SrBiFeNbO$_6$ in R3 by PBEsol → volume of the conventional unit cell (hexagonal axes) 382.7 Å³, number of atoms in the cell 30
Zn(OH)2 in Cm by r2SCAN+rVV10 → volume of the conventional unit cell 155.2 Å³, number of atoms in the cell 20
Ba$_2$SrScO$_6$ in Fm$\bar{3}$m by r2SCAN → volume of the conventional unit cell (Z = 4) 678.7 Å³, volume per atom 16.97 Å³
WTi2 in I4/mmm by PBE → volume of the conventional unit cell (Z = 2) 99.98 Å³
Lu$_5$Hg$_2$N$_5$ in I4/mmm by r2SCAN+rVV10 → volume of the conventional unit cell (24 atoms) 380.9 Å³
Pb$_2$RuNbO$_6$ in I4/m by MACE-MPA-0 (machine-learned potential) → volume of the conventional unit cell 266.8 Å³, number of atoms in the cell 20
La$_6$RuSn$_2$ in P$\bar{6}$2m by r2SCAN → volume of the conventional unit cell (9 atoms) 282.6 Å³
Sr$_3$Lu$_4$O$_9$ in R3 by PBEsol → volume of the conventional unit cell (hexagonal axes, Z = 3) 728.7 Å³, volume per atom 15.18 Å³